First-principles data

BaAl2Sb2O7 (R32) was studied in diffusion Monte Carlo on cohesion (with LDA's fixed nodes, against r²SCAN), where its change in cohesive energy on going from DFT to diffusion QMC equals 0.02 eV atom⁻¹.
Within diffusion Monte Carlo on cohesion (with LDA's fixed nodes, against r²SCAN), Al3Ca3O14SbSi2 (P321) is found to have a change in cohesive energy on going from DFT to diffusion QMC of 0.02 eV atom⁻¹.
beryllium telluride (BeTe) (F-43m) was studied in diffusion Monte Carlo on cohesion (with LDA's fixed nodes, against r²SCAN+rVV10), where its change in cohesive energy on going from DFT to diffusion QMC equals -0.25 eV atom⁻¹.